At the HSE06+D3 level, CdPSeO2 (space group No. 12) shows a cell volume V of 377.1 Å³ and a number of atoms in the cell of 20.
At the r2SCAN level, Ta6NiRh5 (space group No. 71) shows a cell volume V (24 atoms) of 368.4 Å³.
At the r2SCAN level, BaGe3O4 (space group No. 190) shows a cell volume V (16 atoms) of 271.8 Å³.
At the r2SCAN+D4 level, Cu2O (space group No. 63) shows a cell volume V of 153.9 Å³, a number of atoms in the cell of 12 and a volume per atom of 12.82 Å³.
According to r2SCAN, Ta2Ru3Al (space group No. 65) has a cell volume V of 178.8 Å³ and a number of atoms in the cell of 12.
At the WC level, CaLa2InS (space group P4/mmm) shows a cell volume V (Z = 1) of 156.4 Å³.
At the PBE+D3(BJ) level, TaSbI (space group No. 187) shows a cell volume V (Z = 4) of 303.6 Å³.
At the Stillinger-Weber (force field) level, Hg2SSe (space group P-4m2) shows a cell volume V of 106.3 Å³, a number of atoms in the cell of 4 and a volume per atom of 26.58 Å³.
According to MACE-MPA-0 (machine-learned potential), Sr2HfNbO6 (space group No. 47) has a cell volume V (10 atoms) of 139.3 Å³.
According to RPBE, KLaTi2O6 (space group No. 38) has a cell volume V (Z = 2) of 256.5 Å³.
At the r2SCAN level, MgCdSe2 (space group No. 115) shows a cell volume V of 220.3 Å³ and a number of atoms in the cell of 8.
According to r2SCAN, Ba2Ca3Ag4 (space group No. 14) has a cell volume V of 572.8 Å³ and a number of atoms in the cell of 18.